First-principles data

Crystal & Space group & Theory & Remark & Result \\
\hline
Ca6CBi2 & P-3m1 & Boltzmann equation in r2SCAN & without scattering by electrons & κL,max/κL,min at 300 K (r2SCAN, BTE) 1.85; smallest principal value of the lattice thermal conductivity tensor at 300 K from the Boltzmann transport equation with r²SCAN 1.31 W m⁻¹ K⁻¹; average lattice thermal conductivity at 300 K from the Boltzmann transport equation with r2SCAN 1.68 W m⁻¹ K⁻¹ \\
VCuTlCs2Te4 & Pna2_1, No. 33 & Boltzmann equation in r2SCAN & without scattering by spins & κL,max/κL,min at 300 K (r2SCAN, BTE) 1.84; smallest principal value of the lattice thermal conductivity tensor at 300 K from the Boltzmann transport equation with r²SCAN 0.20 W m⁻¹ K⁻¹; avg. lattice thermal conductivity (LTC) at 300 K with the r2SCAN meta-GGA 0.26 W m⁻¹ K⁻¹ \\